Calculated properties

formula  space group  system  functional  remark  result
ordered LiBaSb0.5As0.5  P-6m2  vacancy on the Ba sublattice, in the growth limit that most favours this defect  r2SCAN+rVV10 with HSE06 band edges  further charges may be stable  E_f(q = -1, E_F = E_VBM) 2.08 eV; E_f(q = -2, E_F = E_VBM) 2.56 eV
KTaF6  P42/mcm  on the lattice of AgTaF6  DFT (r2SCAN)  -  min. optical phonon freq. at Γ (imag. as negative) -74.60 1/cm; one-third of the trace of the high-frequency dielectric tensor 2.140; directionally averaged long-wavelength refractive index 1.463; optical anisotropy Δn (n_e − n_o) 0.009
ordered Hg0.25Zn0.75Te  P-43m  -  DFT (r2SCAN)  -  volume 30 A^3/atom
Au9InSn2  P-1  -  DFT (r2SCAN)  -  In-site V_zz 12.6 ×10²¹ V/m²; asymmetry parameter η of the In EFG tensor 0.18; In quadrupolar coupling constant C_Q (absolute value) 235 MHz; position of the highest-frequency peak in the indium NQR spectrum 39.0 MHz; asymmetry parameter η of the Sn EFG tensor 1
La3Ge3Br2  C2/m  -  r2SCAN+rVV10  -  orbital-resolved DOS at E_F for La 5d (eV⁻¹ per La atom) 0.45; orbital-resolved DOS at E_F for La 4f (eV⁻¹ per La atom) 0.072; orbital-resolved DOS at E_F for Ge 4s (eV⁻¹ per Ge atom) 0.009; orbital-resolved DOS at E_F for Ge 4p (eV⁻¹ per Ge atom) 0.13; orbital-resolved DOS at E_F for Br 4p (eV⁻¹ per Br atom) 0.021
Y4CuAg3Sn2  Cm  -  DFT-LDA  -  N(E) within ~0.4 eV of E_F 0.672 states/eV per atom
TiSn2  I4/mmm  -  DFT (PBEsol)  -  E_form -0.2 eV/atom
Sr2SeS  R-3m  -  r2SCAN+rVV10  -  Sr-site V_zz 0.045 ×10²¹ V/m²; asymmetry parameter η of the Sr EFG tensor 0.00; Sr quadrupolar coupling constant C_Q (absolute value) 0.332 MHz; position of the highest-frequency peak in the strontium NQR spectrum 0.055 MHz; Se-site V_zz 1.27 ×10²¹ V/m²; asymmetry parameter η of the Se EFG tensor 0.00